Simulation summary

With r2SCAN, we obtain for the Ti-V-Rh compound Ti4VRh3 [I4/mmm, tetragonal] an average Ti Bader charge of 1.28 e, an average V Bader charge of -0.08 e and an average Rh Bader charge of -1.67 e. Calculations on Au2BaS4Si [I222, orthorhombic] with r²SCAN+rVV10 yield an average Ba Bader charge of 1.56 e, an average Au Bader charge of 0.09 e, an average Si Bader charge of 2.65 e and an average S Bader charge of -1.10 e. With r²SCAN+rVV10, we obtain for C6H8O4Zn [P2/c, monoclinic] an average Zn Bader charge of 1.39 e, an average H Bader charge of 0.03 e, an average C Bader charge of 0.56 e and an average O Bader charge of -1.26 e. With r²SCAN+rVV10, we obtain for barium calcium antimonide (Ba3Ca2Sb4) [C2/m, monoclinic] an average Ba Bader charge of 1.30 e, an average Ca Bader charge of 1.36 e and an average Sb Bader charge of -1.66 e. With r2SCAN, we obtain for the La-Cu-Sn compound LaCu2Sn2 [P4/nmm, tetragonal] an average La Bader charge of 1.51 e, an average Cu Bader charge of -0.42 e and an average Sn Bader charge of -0.33 e. With r2SCAN, we obtain for the Y-Pd-Au compound Y2Pd3Au3 [R32, rhombohedral] an average Y Bader charge of 1.81 e, an average Pd Bader charge of -0.51 e and an average Au Bader charge of -0.69 e. Calculations on Cs3CePu2Te6 [C2/m] with r²SCAN+rVV10 yield an average Cs Bader charge of 0.76 e, an average Ce Bader charge of 1.72 e, an average Pu Bader charge of 1.64 e and an average Te Bader charge of -1.21 e. With r²SCAN+rVV10, we obtain for barium uranium arsenide (Ba2UAs3) [C2/m, monoclinic] an average Ba Bader charge of 1.31 e, an average U Bader charge of 1.75 e and an average As Bader charge of -1.46 e. Calculations on α-O7V2Zn2 with r2SCAN yield an average Zn Bader charge of 1.44 e, an average V Bader charge of 2.30 e and an average O Bader charge of -1.07 e. Calculations on the Sr-Au-Zn compound SrAu2Zn3 [P6/mmm, hexagonal] with r2SCAN yield an average Sr Bader charge of 1.39 e, an average Au Bader charge of -0.91 e and an average Zn Bader charge of 0.14 e. Calculations on OSe2Y2 [Ibam, orthorhombic] with r2SCAN yield an average Y Bader charge of 2.07 e, an average O Bader charge of -1.44 e and an average Se Bader charge of -1.35 e. Calculations on MgNiIrIn [F-43m] with r2SCAN yield an average Mg Bader charge of 1.61 e, an average Ni Bader charge of -0.36 e, an average Ir Bader charge of -1.76 e and an average In Bader charge of 0.51 e. With r2SCAN, we obtain for ClEuF [P4/nmm, tetragonal] an average Eu Bader charge of 1.65 e, an average Cl Bader charge of -0.81 e and an average F Bader charge of -0.84 e. Calculations on strontium copper aluminum selenide (SrCuAlSe3) [P21/m, monoclinic] with r2SCAN yield an average Sr Bader charge of 1.51 e, an average Cu Bader charge of 0.27 e, an average Al Bader charge of 2.21 e and an average Se Bader charge of -1.33 e. Calculations on F4NpO2Tl2 [C2/m, monoclinic] with r²SCAN+U yield an average Tl Bader charge of 0.90 e, an average Np Bader charge of 2.99 e, an average O Bader charge of -0.91 e and an average F Bader charge of -0.74 e. Calculations on the Sr-Ca-Ni compound SrCa3Ni8 [R3m, rhombohedral] with r2SCAN yield an average Sr Bader charge of 1.16 e, an average Ca Bader charge of 1.25 e and an average Ni Bader charge of -0.62 e. Calculations on Sr4Pd4Al [P42/n] with r2SCAN yield an average Sr Bader charge of 1.29 e, an average Pd Bader charge of -1.67 e and an average Al Bader charge of 1.49 e. With r²SCAN+rVV10, we obtain for C13H14O3S2 [P21, monoclinic] an average C Bader charge of -0.04 e, an average H Bader charge of 0.07 e, an average O Bader charge of -1.33 e and an average S Bader charge of 1.74 e. With r²SCAN+rVV10, we obtain for La6Sb3As2P [C2/m] an average La Bader charge of 1.64 e, an average Sb Bader charge of -1.56 e, an average As Bader charge of -1.69 e and an average P Bader charge of -1.76 e. Calculations on the Ta-Ni-Rh compound Ta4NiRh [I422, tetragonal] with r2SCAN yield an average Ta Bader charge of 0.70 e, an average Ni Bader charge of -1.16 e and an average Rh Bader charge of -1.66 e. With r2SCAN, we obtain for lithium protactinium sulfide (Li5PaS5) [C2/m, monoclinic] an average Li Bader charge of 0.90 e, an average Pa Bader charge of 2.36 e and an average S Bader charge of -1.37 e. Calculations on GaGe2In2RhSc3 [Amm2, orthorhombic] with r2SCAN yield an average Sc Bader charge of 1.52 e, an average Rh Bader charge of -1.43 e, an average In Bader charge of -0.03 e, an average Ga Bader charge of 0.01 e and an average Ge Bader charge of -1.54 e. With r²SCAN+rVV10, we obtain for thallium lanthanum tin chloride (TlLaSn2Cl8) [P-1, triclinic] an average Tl Bader charge of 0.78 e, an average La Bader charge of 2.13 e, an average Sn Bader charge of 1.35 e and an average Cl Bader charge of -0.70 e. Calculations on potassium cobalt oxide (KCoO2) [P4/nmm, tetragonal] with r²SCAN+U yield an average K Bader charge of 0.83 e, an average Co Bader charge of 1.58 e and an average O Bader charge of -1.21 e. With r²SCAN+U, we obtain for strontium vanadium oxide (SrVO3) [P4/mbm, tetragonal] an average Sr Bader charge of 1.63 e, an average V Bader charge of 2.20 e and an average O Bader charge of -1.28 e. Calculations on the Sr-Pd-Au compound Sr5Pd2Au [I4/mcm, tetragonal] with r2SCAN yield an average Sr Bader charge of 1.18 e, an average Pd Bader charge of -1.77 e and an average Au Bader charge of -2.24 e. Calculations on the Y-Mg-Ag-Cd compound YMgAgCd [F-43m, cubic] with r2SCAN yield an average Y Bader charge of 1.56 e, an average Mg Bader charge of 1.47 e, an average Ag Bader charge of -1.58 e and an average Cd Bader charge of -1.45 e. Calculations on VW2Al8 [C2/m] with r2SCAN yield an average V Bader charge of -0.05 e, an average W Bader charge of -3.58 e and an average Al Bader charge of 0.90 e. Calculations on the Sr-Ca compound Sr3Ca [Pm-3m, cubic] with r2SCAN yield an average Sr Bader charge of 0.44 e and an average Ca Bader charge of -1.32 e. With r2SCAN, we obtain for the Ta-Co-Au compound Ta2CoAu [P4mm, tetragonal] an average Ta Bader charge of 0.78 e, an average Co Bader charge of -0.47 e and an average Au Bader charge of -1.09 e. With r2SCAN, we obtain for barium cadmium titanium oxide (Ba3CdTi2O8) [P-3m1, trigonal] an average Ba Bader charge of 1.59 e, an average Cd Bader charge of 1.33 e, an average Ti Bader charge of 2.16 e and an average O Bader charge of -1.30 e. Calculations on palladium gold fluoride (PdAu2F8) [C2/m, monoclinic] with r²SCAN+rVV10 yield an average Pd Bader charge of 1.77 e, an average Au Bader charge of 1.34 e and an average F Bader charge of -0.56 e.